Simulation summary

r²SCAN predicts that spinel MgSc₂Se₄ [Fd3̄m] has a one-dimensional rms displacement of Mg atoms at 298 K of 0.108 Å, a one-dimensional rms displacement of Sc atoms at 298 K of 0.103 Å and a one-dimensional rms displacement of Se atoms at 298 K of 0.099 Å.

r2SCAN+rVV10 gives K₂SrUTe₄ [P2/m] a m*_DOS (electrons) of 2.6 m₀, a conduction-band effective DOS at 300 K of 1e+20 cm^-3, a ΔE to next CB (same spin) of 0.28 eV, an energy separation to the opposite-spin conduction band minimum of 1.11 eV, a hole eff. mass of 1.1 m₀ and a valence-band density-of-states effective mass of 1.2 m₀.

PET-OMat-S (machine-learned potential) predicts that La2Rh4GaAl3 [P-4m2] has a formation energy of -0.88 eV/atom.

r²SCAN predicts that MnPd₃Al [Cmcm] has an average Bader charge of Mn of 0.91 e, an average Bader charge of Pd of -0.90 e and an average Bader charge of Al of 1.79 e.

r²SCAN gives TiCrP [P6̄2m] a phonon cut-off frequency ν_max of 499 cm⁻¹, an average phonon frequency of 288 cm⁻¹, a θ_D (from mean phonon frequency) of 553 K, a largest frequency gap in the phonon band structure of 14 cm⁻¹, an E_ZPE of 53.6 meV/atom and a specific heat at constant volume at 298 K of 0.483 J g⁻¹ K⁻¹.

PBEsol+SOC predicts that Co₃NCl₂I [Pm] has a net magnetization of 0.54 μB per atom.

r2SCAN with spin–orbit coupling predicts that Y2ZrCo2 [P4/mbm] has a m_orb(Co) for M ∥ c of 0.052 μB and a m_L(Co) with spins along the a direction of 0.051 μB.

r²SCAN predicts that ordered CaIn₀.₇₅Al₀.₂₅ [P4/mmm] has an atomic volume of 27.6 Å³/atom.

r2SCAN+rVV10 predicts that PbS (100) (Fm3̄m) covered by GaSb (110) (F4̄3m) has a work of separation (WoS) of 0.480 J m⁻² and a minimum atom–atom distance between film and substrate of 2.40 Å.

r²SCAN gives La₄Ti₃O₁₂ [P1̄] an average Bader charge of La of 2.16 e, an average Bader charge of Ti of 2.30 e and an average Bader charge of O of -1.30 e.

r2SCAN+rVV10 gives RbHgSb [P63/mmc] a net magnetization of 0.00 μB per atom.

r²SCAN predicts that Mg₃V₂O₈ [Cmce] has a net magnetization of 0.00 μB per atom.